DFT results

| compound | space group | functional | result |
|---|---|---|---|
| orthorhombic Y2Mn2CoCuGe4 | C222 | r2SCAN+rVV10 | conventional cell volume 337.8 Å³; number of formula units Z 2 |
| tetragonal Sr2BiNbO6 | P4/mmm | WC | conventional cell volume 152.5 Å³; number of formula units Z 1; volume per atom 15.25 Å³ |
| RbWF7 | R3 | r²SCAN | conventional cell volume (hexagonal axes, Z = 3) 464.9 Å³ |
| TiTaO4 | I-4m2 | CHGNet 0.3.0 (machine-learned potential) | conventional cell volume 150.4 Å³; number of formula units Z 2; volume per atom 12.53 Å³ |